At the r2SCAN level, Au₂Nb₃Ta₄ (space group C2/m) shows an atomic volume of 17.8 A^3/atom.

According to r2SCAN and HSE06, Ba2SrY2Cu2PtO10 (space group C2/m) has an ion-clamped dielectric constant of 4.27, an ε0 − ε∞ of 10.4, a refractive index of 2.07, a birefringence of 0.160, a normal-incidence reflectivity from ε∞ of 0.121 and a high-frequency polarizability α∞ of 31.4 Å³ per formula unit.

According to r2SCAN+rVV10, GeSi8C9 (space group P63cm) has a magnetic moment per atom of 0.00 Bohr magnetons per atom.

At the HSE06 level, the (110) surface of ordered MgIn₀.₈Al₀.₂ (space group P4/mmm) (thickness t = 4.5 Å) (remark: doubtful: it includes the strain energy of another functional's geometry) shows a γ_surf of 0.67 J m-2.

At the r2SCAN+U level, MnInO3 (space group P63cm) shows a band gap pressure coefficient of 7.6 meV/GPa, a computed volume deformation potential of the band gap aV of -1.39 eV, a computed direct-gap volume deformation potential aV of -1.39 eV, a d ln μ/d ln V of the magnetic moment μ of 0.33 and a bulk modulus of 184 GPa.

At the r2SCAN level, CaHg₃ (space group P6₃/mmc) shows a CIE L* of 86, an a* of -4, a b* of -2 and a CIELAB chroma C* of 4.

At the PBE0 level, Al on Ga's site next to S on O's site in β-Ga2O3 (space group C2/m) shows a trap level Et − Ev (0/+2) of 1.97 eV.

At the r2SCAN with HSE06 band edges level, H vacancy in Na2Li(NH2)3 (space group P42/m) (site 8k at 0.24 0.31 0.43) shows an emission FWHM at 300 K for hole capture in charge state -1 of 0.71 eV.

According to r2SCAN+DMFT at 600 K with a fixed double counting, paramagnetic, B₃Co₃Ni₄ (space group P6₃mc) (double counting: fixed, bands: r2scan, kelvin: 600) has a DMFT gap in the paramagnetic phase of 0.0 eV, a maximum persistent local moment μ_loc (one Cartesian component, paramagnetic DMFT) of 0.44 Bohr magnetons and a largest single-axis instantaneous local moment from dynamical mean-field theory of 1.47 Bohr magnetons.

At the r2SCAN level, the (101) surface of Hf₂InPt₂Sb (space group I4̄2d) (outermost layer Pt, subsurface HfSb, from the bulk band edges) shows a surface electron affinity of 3.48 eV.

At the r2SCAN level, the (100) surface of IrMgRhV (space group P4mm) (outermost layer RhIr, subsurface MgV and, on the other side, outermost layer MgV, subsurface RhIr) shows an avg. surface energy γs of 2.37 J m-2 and a half the trace of the mean surface stress tensor (tensile positive) of -0.2 N/m.

At the r2SCAN+rVV10 level, CoCsS₃Tm (space group Cmcm) (temperature: 300 K) shows a κL along a in a single 100 nm grain of 3.5 W/m·K, a κL along b in a single 100 nm grain of 0.64 W/m·K and a κL along c in a single 100 nm grain of 1.9 W/m·K.

At the r2SCAN level, crystalline HfVN₂/amorphous Al₂O₃ (remark: a learned potential made the glass) shows a vacuum work function of the separated metal slab of 2.735 eV and an unrelaxed W_sep of 1.635 J m-2.

At the r2SCAN+rVV10 level, Cl₄NpRb (space group C2/c) shows a magnitude of the spin contribution to the neptunium magnetic moment in the presence of SOC of 3.57 Bohr magnetons and a total spin moment M_spin with spin–orbit coupling (SOC) of 3.88 μB per formula unit.

According to r2SCAN, Hf₂O (space group P3̄1m) has a computed band-gap energy of 0.00 eV.

At the r2SCAN level, Cu₂Ni₃Pt₂ (space group C2/m) shows an average volume of nickel atoms by Bader partitioning of 10.5 Å3, an average volume of platinum atoms by Bader partitioning of 16.7 Å3 and an average volume of copper atoms by Bader partitioning of 10.7 Å3.

According to r2SCAN with spin–orbit coupling, BaV2P2 (space group I4/mmm) has an orbital moment μL of V with magnetisation parallel to [1 1̄ 0] of -0.017 Bohr magnetons and an orbital moment of V for c-axis magnetisation of -0.009 Bohr magnetons.

According to r2SCAN+rVV10, PtF4 (space group P2/c) has a me* of 7.30 mₑ.

According to r2SCAN with spin–orbit coupling, electron carriers in BaMg₂Si₂ (space group I4/mmm) (remark: The undoped crystal's own electrons and holes change the coefficient by 10 μV/K or more up to 10²¹ per cm³ at 300 K, up to 10²¹ at 600 K and up to 10²¹ at 900 K, and the second set's often at heavier doping and lower temperature too. Those values, of which some even have their sign reversed, hang on the overlap, and on giving electrons and holes the same relaxation time. r2SCAN can close a real gap. HSE06 gives these bands no gap) has a Seebeck coefficient α for a doping density of 1e+18/cm³ at 600 K of -1 uV/K, a Seebeck coefficient α for a doping density of 1e+19/cm³ at 600 K of -1 uV/K, a Seebeck coefficient α for a doping density of 1e+20/cm³ at 600 K of -5 uV/K and a Seebeck coefficient α for a doping density of 1e+21/cm³ at 600 K of -45 uV/K.

At the r2SCAN+rVV10 level, melt-quenched amorphous Si₀.₅₈Al₀.₃₃Sr₀.₀₉O₁.₇₄₅ (remark: a learned potential made the glass; this method failed its lab check; its conductivities tend to be low) shows an Allen–Feldman thermal conductivity κAF at 300 K of 0.922 W/m·K and a thermal diffusivity (300 K) of 0.483 mm²/s.

At the r2SCAN level, Ba₅Ca (space group C2/m) shows an elastic constant C44 of 10.0 GPa, an elastic constant C55 of 6.6 GPa, an elastic constant C66 of 9.5 GPa, an elastic constant C15 of -2.9 GPa, an elastic constant C25 of -0.3 GPa and an elastic constant C35 of 2.8 GPa.

At the PBEsol level, KFeO6I (space group P312) (at 5 GPa) shows an atomic volume of 13.3 A^3/atom.

At the HSE06 with spin–orbit coupling level, holes in ClO₄Sb₃ (space group P2/c) shows a Seebeck coefficient α for a doping density of 1e+18/cm³ at 300 K of 694 uV/K, a Seebeck coefficient α for a doping density of 1e+19/cm³ at 300 K of 496 uV/K, a Seebeck coefficient α for a doping density of 1e+20/cm³ at 300 K of 298 uV/K and a Seebeck coefficient α for a doping density of 1e+21/cm³ at 300 K of 114 uV/K.

According to perturbation theory (r2SCAN), CdZn3Se4 (space group Pmn21) has an electronic contribution to the dielectric constant as entered in AMSET of 6.3.

According to r2SCAN, Al₅Mg₇Sr (space group Imm2) has a bulk elastic modulus of 50 GPa.

At the r2SCAN level, HfZrZn2 (space group P4/mmm) shows an unscreened free-carrier plasma energy ħω_p of 2.23 eV, a lowest bare plasma energy over all polarisations of 2.14 eV, a lowest plasmon energy of 15.61 eV, a solar absorptance αs (opaque) of 44 %, a light transmittance τv of a 10 nm layer of 17 % and a hyperbolic bandwidth of 0.00 eV.

At the r2SCAN+rVV10 on a learned potential's paths level, interstitial La diffusion in lanthanum tritelluride (LaTe₃) (space group Cmcm) (path: the easiest) shows a migration energy barrier of 0.10 eV.

At the r2SCAN level, paulmooreite (As₂O₅Pb₂) (temperature: 300 K) shows a κL along a in a single 100 nm grain of 0.79 W/m·K, a κL along b in a single 100 nm grain of 0.82 W/m·K and a κL along c in a single 100 nm grain of 0.75 W/m·K.

According to PBEsol, an Al-for-Ag substitution in chalcopyrite silver gallium ditelluride (with 10% aluminum) has a computed gap between the highest occupied and lowest unoccupied levels of 0.000 eV.

At the r2SCAN level, Mg₃N₄W (space group Pmn2₁) shows a W 5d orbital occupancy per atom of 3.5, a W 5d-band center vs. VBM (occupied states) of -3.31 eV, a N 2p orbital occupancy per atom of 4.6 and a N 2p-band center vs. VBM (occupied states) of -1.86 eV.

According to r2SCAN, the (001) surface of Mg₅Pt₂ (space group C2/c) (thickness t = 7.5 Å) has a γ_surf of 1.28 J m-2.

According to HSE06, the (101̄1) surface of B₂K₃Nb₃O₁₂ (space group P6̄2m) (outermost layer a half layer of NbO, subsurface K, from the bulk band edges) has a surface electron affinity of 2.96 eV.